{"formula": "LaZrTe3", "sg": "#12", "xc": "r2SCAN+rVV10", "magnitude of ms(Zr) with SOC [μ_B]": 0.48}
{"formula": "MnNi6Ir", "sg": "#123", "xc": "r2SCAN meta-GGA", "unscreened Drude ħω_p [eV]": 5.47, "plasmonic FOM (−Re ε/Im ε) at 633 nm": 0.37, "solar absorptivity of the opaque material [%]": 32, "visible light transmittance of a 10 nm film [%]": 17, "width of the hyperbolic frequency range [eV]": 0.00, "mean ε2 over 800–2500 nm (interband only, no Drude term)": 46}
{"formula": "KMnAlH6", "sg": "#187", "xc": "r2SCAN meta-GGA", "theoretical direct band gap [eV]": 0.98}
{"formula": "Y5Ir4Pd", "sg": "#123", "xc": "r2SCAN meta-GGA", "shear modulus μ [GPa]": 37.9, "Young modulus [GPa]": 104, "Poisson's ratio σ": 0.37, "ρ [g cm⁻³]": 10.8, "hydrostatic bulk modulus [GPa]": 128}
{"formula": "Ni3Pd2AuSe8", "sg": "#160", "xc": "r2SCAN meta-GGA", "bulk modulus K [GPa]": 92}
{"formula": "lithium ditungstate", "sg": "#2", "case": "holes", "xc": "HSE06 + SOC", "remark": "The holes are so heavy that they may hop rather than move in bands, which the calculation assumes", "maximum PF/τ at 300 K [×10¹⁰ W/(m K² s)]": 8.2, "maximum PF/τ at 600 K [×10¹⁰ W/(m K² s)]": 9.2, "maximum PF/τ at 900 K [×10¹⁰ W/(m K² s)]": 9.5}
{"formula": "Rb2SeBr4I2", "sg": "#12", "xc": "optB88-vdW", "lowest optical phonon frequency at Γ (imaginary shown as negative) [cm^-1]": 21.76}
{"formula": "Cd2Zn3SSe4", "sg": "R3m", "xc": "AM05", "effective mass of electrons [m_0]": 0.09}